Cu2ZnSiTe2Se2 (C2, #5) was studied in derived from a search for surface states (r²SCAN) (remark: may differ on a face or cut of like energy), where its share of the crystal's semilocal gap that the face keeps equals 100 %.

Dy4Te3S4 (C2/m, #12) was studied in derived from a search for surface states (r²SCAN+rVV10) (remark: 4f levels left out), where its share of the crystal's semilocal gap that the face keeps equals 98 %.